When hexagonal Ni2Ge (dinickel germanide) (P-62m, #189) is calculated with DFT (r2SCAN), the crystallographic density Dx is 9.01 g/cm3, the energy relative to competing phases is 6 meV atom⁻¹, the cohesive energy (E_coh) is 4.65 eV per atom and the electronic density of states at the Fermi level N(EF) is 0.32 per eV per atom.